Task: estimate the r²SCAN result for Mg4ZnIn3 (P4/mmm).
Answer: Re εr at 633 nm wavelength -30 and imaginary permittivity ε″ at 633 nm 29

Q: What does r2SCANh give for GaIn₂N₅Y₂ (R3̄m) (-1.5% (101̄0) biaxial strain)?
A: The atomic volume is 12.4 A^3/atom.

Q: What does PBEsol+DMFT at 600 K with J = 0.1 eV, paramagnetic give for pyrochlore Er₂O₇V₂ (j: 0.1, double counting: following, bands: pbesol, kelvin: 600) (remark: 4f levels left out; 4f moments left out)?
A: The paramagnetic DMFT band gap is 0.8 eV, the max. long-lived local moment mz (DMFT, PM phase) is 0.90 μB and the largest instantaneous local magnetic moment along one axis from DMFT is 1.45 μB.

Q: What does r²SCAN give for AuY (Cmcm)?
A: The phonon cut-off frequency ν_max is 160 cm-1, the DOS-weighted average phonon frequency ωav is 102 cm-1, the Debye temperature from the mean phonon frequency is 196 K, the largest gap in the vibrational density of states (VDOS) is 0 cm-1, the energy of zero-point lattice vibrations is 19.0 meV/atom and the gravimetric heat capacity at constant volume (298 K) is 0.171 kJ/(kg K).

Q: What does r²SCAN give for Ba2Pd4Al3 (Cmce)?
A: The worst-axis ρ0λ is 32.4 ×10⁻¹⁶ Ω m².

Q: What does r²SCAN give for Hf₂N₃Y₂ (R3̄m) (remark: the magnetic order is undecided)?
A: The net magnetic moment μ is 0.07 μB per atom.

Q: What does r2SCAN+U give for CoFe3Sb2(PO4)6 (R3)?
A: The convex hull distance ΔE_hull is 73 meV/atom, the mass per unit volume is 3.66 g/cc and the formation enthalpy with spin-orbit coupling is -2.083 eV/atom.

Q: What does r2SCAN+rVV10 give for TiN(100) grown on TiC(100), lattice match 2?
A: The work of separation is 1.32 J/m2, the minimum interfacial distance is 2.18 Å and the work function of TiN minus that of TiC is -1.68 eV.

Task: estimate the optPBE-vdW result for antiperovskite OSnSr₃ (Pm3̄m) (-0.8% [001] uniaxial strain).
Answer: atomic volume 27.6 A^3/atom

Q: What does GW (G0W0@r2SCAN) give for KInTe2 (I4/mcm) (start: r²SCAN)?
A: The theoretical E_gap is 2.15 eV.

Task: estimate the r²SCAN result for Ca₂CuNi₃Si₂(101̄0) (P3m1) (terminated by CaNiCu over 2 Si and, on the other side, terminated by CaNi₂ over 2 Si).
Answer: surface energy γ̄ (mean of top and bottom surfaces) 1.74 J/m2 and average isotropic surface stress (positive = tensile) 1.0 N/m

Q: What does r²SCAN give for GaPd₂Zr (Fm3̄m)?
A: The wavelength of the reflectance dip is 640 nm and the R at the reflectance dip is 37 %.